DFT results

tetragonal Cu₂AgPS₄ (I4̄2m) by HISS → theoretical band gap 3.1 eV
AgMg2InSe4 (I-42m), Ag vacancy by r2SCAN+rVV10 with HSE06 band edges (remark: further charges may be stable) → zero phonon line (electron capture at charge 0) 1.79 eV, relaxation energy (electron capture at charge 0) 0.48 eV, mean phonon energy (electron capture at charge 0) 21 meV, lower bound on the Huang Rhys factor (electron capture at charge 0) 23.1, classical barrier to nonradiative capture (electron capture at charge 0) 0.89 eV, emission peak if radiative (electron capture at charge 0) 1.31 eV